Formula  Symmetry  System  Functional  Resistivity from phonons at 300 K (in the basal plane) [μΩ cm]  Resistivity from phonons at 300 K (along c) [μΩ cm]  Electron-phonon coupling constant λ  Electrons' mean free path at 300 K [nm]
platinum palladium nickel silicide (PtPdNi2Si2)  No. 99  +1.6% strain along the [001] axis, no transverse cell relaxation  r2SCAN  11.71  15.16  0.137  22.99